First-principles data

chalcopyrite zinc tin diarsenide / WC / cell volume: 406.2 Å³ / number of atoms in the cell: 16
K2MgGeO4 (I-4) / r²SCAN / cell volume: 246.9 Å³ / number of formula units Z: 2
Li5H4F (No. 12) / r²SCAN / cell volume (20 atoms): 161.1 Å³
In4TeS3 (Fmm2) / HSE06 / cell volume: 905.9 Å³ / number of formula units Z: 4
Ga4BAs5 (R3m) / PET-OMat-S (machine-learned potential) / cell volume (hexagonal axes, 30 atoms): 653.4 Å³
Mo5Ta6Sb (No. 71) / r²SCAN / cell volume: 410.9 Å³ / number of atoms in the cell: 24 / volume per atom: 17.12 Å³
TaTi4C5 (No. 87) / r²SCAN / cell volume: 207.0 Å³ / number of atoms in the cell: 20
Mn2TbSi2 (No. 139) / r²SCAN / cell volume (Z = 2): 166.3 Å³
Ga6ZnCu2Ti3 (No. 139) / r2SCAN+rVV10 / cell volume (Z = 2): 347.8 Å³
AlB2-type manganese diboride / r2SCAN0 / cell volume: 25.38 Å³ / number of formula units Z: 1
Ga3InTe4 (No. 156) / PBE+D3(BJ) / cell volume: 248.3 Å³ / number of formula units Z: 1
BiSmBa2O6 (No. 14) / PBE / cell volume: 336.0 Å³ / number of formula units Z: 2
CeNaS2 (No. 166) / PBE / cell volume (hexagonal axes): 300.4 Å³ / number of atoms in the cell: 12
MgHg7O8 (Cm) / SevenNet-l3i5 (machine-learned potential) / cell volume (32 atoms): 552.5 Å³ / volume per atom: 17.27 Å³
Ni9ScY2 (No. 166) / r²SCAN / cell volume (hexagonal axes): 496.0 Å³ / number of formula units Z: 3 / volume per atom: 13.78 Å³
RhNb4 (No. 166) / r2SCAN+SOC / cell volume (hexagonal axes, 15 atoms): 255.9 Å³
ZnBe2F6 (C2/c) / r²SCAN / cell volume (36 atoms): 398.9 Å³
Al3NiIrRu (No. 99) / r²SCAN / cell volume: 77.00 Å³ / number of atoms in the cell: 6
InAl4P4Sb (Imm2) / PET-OMAD-S+D3(BJ) (machine-learned potential) / cell volume: 444.2 Å³ / number of formula units Z: 2 / volume per atom: 22.21 Å³
HfCl2 (hafnium(II) chloride) (No. 225) / SevenNet-l3i5 (machine-learned potential) / cell volume: 248.9 Å³ / number of atoms in the cell: 12
VCr3Se3S3 (P1) / GAM (remark: not the ground state) / cell volume: 200.8 Å³ / number of formula units Z: 1
PdKCsSi2 (No. 187) / rev-vdW-DF2 / cell volume: 204.7 Å³ / number of formula units Z: 1
TiGeSi (No. 63) / r²SCAN / cell volume (12 atoms): 181.7 Å³
D022 Ni3Ta / EAM (force field) / cell volume (Z = 2): 94.83 Å³ / volume per atom: 11.85 Å³